Computed values

With r2SCAN, we obtain for Mn3Nd2Sb4S12 [P-1, No. 2] a cell volume of 470.4 Å³ and a number of formula units Z of 1.
Calculations on Zr2S3Se [P-3m1, No. 164] with PBE+D3(BJ) yield a cell volume of 269.2 Å³ and a number of formula units Z of 2.
With r2SCAN+D3(BJ), we obtain for Cd2Ca5Ba3 [P1, No. 1] a cell volume of 416.3 Å³ and a number of formula units Z of 1.
With PBEsol, we obtain for AlNaSi [F-43m, No. 216] a cell volume of 243.5 Å³, a number of atoms in the cell of 12 and a volume per atom of 20.29 Å³.
Calculations on ZnCd2S2Se [P3m1, No. 156] with Stillinger-Weber (force field) yield a cell volume of 144.0 Å³, a number of formula units Z of 1 and a volume per atom of 24.00 Å³.
Calculations on PbLi2NSb [P4/mmm, No. 123] with PBE yield a cell volume (5 atoms) of 91.47 Å³.
With PBEsol, we obtain for Ti2MnIn [Cmmm] (remark: doubtful: it relaxed to a cell whose proportions differ from the given one's by over 8%) a cell volume of 124.7 Å³ and a number of atoms in the cell of 8.
Calculations on K2NiF4-type Ca2SiO4 [I4/mmm, No. 139] with PBEsol yield a cell volume of 147.2 Å³ and a number of formula units Z of 2.
Calculations on Sc3Ti [P63/mmc] with PBE yield a cell volume (Z = 2) of 180.4 Å³.
With HSE06, we obtain for ZrCaSiGeO7 [P1, No. 1] a cell volume of 142.8 Å³ and a number of formula units Z of 1.
With r2SCAN, we obtain for Be3Co4V [R-3m, No. 166] a cell volume (hexagonal axes) of 223.7 Å³ and a number of atoms in the cell of 24.
With MACE-MPA-0 (machine-learned potential), we obtain for NiFe3B4 [Cm, No. 8] a cell volume (16 atoms) of 125.4 Å³.
Calculations on BiNaRbKF6 [F-43m, No. 216] with TM yield a cell volume of 704.9 Å³ and a number of formula units Z of 4.
Calculations on ZnSiN2 [P3m1, No. 156] with PBE+D3 yield a cell volume (Z = 1) of 42.50 Å³ and a volume per atom of 10.62 Å³.
With MACE-MPA-0 (machine-learned potential), we obtain for Sn2CoMn [Fm-3m, No. 225] (remark: not the ground state) a cell volume (16 atoms) of 282.4 Å³ and a volume per atom of 17.65 Å³.
With r2SCAN+D4, we obtain for WHg2O4 [I222, No. 23] a cell volume of 255.8 Å³ and a number of formula units Z of 2.
With r2SCAN, we obtain for Hf2Ru3Ga2 [C2/m] a cell volume of 225.1 Å³, a number of formula units Z of 2 and a volume per atom of 16.08 Å³.
Calculations on Ga5La5SrSiO18 [P3, No. 143] with r2SCAN yield a cell volume of 344.1 Å³ and a number of formula units Z of 1.
Calculations on SnLa [P2_1/m, No. 11] with HISS yield a cell volume of 127.6 Å³ and a number of formula units Z of 2.
With r2SCAN, we obtain for Pb3Au2Ca3 [P-62m, No. 189] a cell volume (Z = 1) of 212.5 Å³.
Calculations on VGaC2 [P6_3mc, No. 186] with PBEsol yield a cell volume of 96.46 Å³ and a number of formula units Z of 2.
Calculations on W4CsO12 [F-43m, No. 216] with PBEsol yield a cell volume (Z = 4) of 1091 Å³ and a volume per atom of 16.04 Å³.
With PET-OMat-S (machine-learned potential), we obtain for Cu5Si [P-62m, No. 189] a cell volume (6 atoms) of 71.06 Å³.
Calculations on Ga7BiAg8Te8S8 [P1, No. 1] with HSEsol yield a cell volume (32 atoms) of 817.3 Å³.